First-principles data

[r2SCAN] Cu3Ga8In2Tl3 in P4/mmm, #123, spin polarization neglected: crystal density = 8.03 g/cm³, atomization energy per atom = 2.87 eV/atom, DOS at EF = 0.371 per eV per atom
[PBEsol] lithium tantalate (LiTaO3) in Pm-3m, #221: lowest optical-branch frequency at the BZ center (negative for an imaginary mode) = -222.0 cm⁻¹, ⟨ε∞⟩ = 5.319, n∞ (orientational average) = 2.306, ne − no = 0.000; vs experiment: LiTaO3 (R3c): electronic permittivity = 4.497 (single crystal, in the basal plane, 300 K, polarized infrared reflectivity), refractive index = 2.175 (single crystal, at 589 nm), size of the birefringence = 0.006 (single crystal, at 589 nm)